Task: estimate the r²SCAN with HSE06's shift result for amorphous 53SnO2-31ZnO-16WO3 (mol%) (remark: a learned potential made the glass).
Answer: calculated Tauc bandgap E_g 3.253 eV and RI at 633 nm 2.047

Task: estimate the r²SCAN with HSE06's shift result for amorphous 79.1HfO2-13Al2O3-7.9SiO2 (mol%) (remark: a learned potential made the glass).
Answer: calculated Tauc bandgap E_g 5.611 eV and RI at 633 nm 1.973

Task: estimate the r²SCAN with HSE06's shift result for amorphous 41.4HfO2-40.2TiO2-18.3Sc2O3 (mol%) (remark: a learned potential made the glass).
Answer: calculated Tauc bandgap E_g 4.307 eV and RI at 633 nm 2.195

Q: What does r²SCAN with HSE06's shift give for amorphous 80.2SnO2-19.8Al2O3 (mol%) (remark: a learned potential made the glass)?
A: The calculated Tauc bandgap E_g is 2.761 eV and the RI at 633 nm is 1.974.

Task: estimate the r²SCAN with HSE06's shift result for amorphous 66.3SiO2-28.4MgO-5.3Al2O3 (mol%) (remark: a learned potential made the glass).
Answer: calculated Tauc bandgap E_g 6.468 eV and RI at 633 nm 1.544

Q: What does r²SCAN with HSE06's shift give for amorphous La56Hf38Ti6 oxide (remark: a learned potential made the glass)?
A: The calculated Tauc bandgap E_g is 4.873 eV and the RI at 633 nm is 2.068.

Q: What does r²SCAN with HSE06's shift give for amorphous 32.8La2O3-31.1Al2O3-36.1GeO2 (mol%) (remark: a learned potential made the glass)?
A: The calculated Tauc bandgap E_g is 5.565 eV and the RI at 633 nm is 1.834.

Task: estimate the r²SCAN with HSE06's shift result for amorphous Sb39Si21Te40 (remark: a learned potential made the glass; this method failed a lab check: Tauc gap, between like materials).
Answer: calculated Tauc bandgap E_g 0.700 eV